Within DFT-PBE, FeSe in Fm-3m (remark: not the ground state) is found to have a net moment per formula unit of 3.23 μB.